DFT (r2SCAN) run on ZrScNi7 (space group Cm) finished: V/N = 12.6 Å³/atom
SevenNet-0 (machine-learned potential) run on Ti2Ta3Nb3 (space group Immm) finished: V/N = 17.9 Å³/atom
DFT-PBEsol run on Pd8Al (space group I4/mmm) finished: V/N = 14.4 Å³/atom
r²SCAN+U run on Li4Ni3Sn3Sb2O16 (space group Cm) finished: V/N = 11.0 Å³/atom
DFT (r2SCAN) run on RaEu2F8 (space group C2/m) finished: V/N = 15.1 Å³/atom
MACE-MPA-0 (machine-learned potential) run on YPdAl5 (space group P4/mmm) finished: V/N = 18.4 Å³/atom
N12 run on Ta5W4Ni (space group P4/mmm) finished: V/N = 16.1 Å³/atom
DFT (r2SCAN) run on CsSc4Ir2Sn2 (space group P4/mmm) finished: V/N = 27.5 Å³/atom
DFT-PBEsol run on Ni3N (space group P6322) finished: V/N = 9.5 Å³/atom
DFT (r2SCAN) run on CuPt-ordered Ga2PAs finished: V/N = 21.5 Å³/atom
DFT (r2SCAN) run on LiSc2Ir (space group Fm-3m) finished: V/N = 17.3 Å³/atom
DFT (LDA) run on KTlPb2Br6 (space group R3) finished: V/N = 35.2 Å³/atom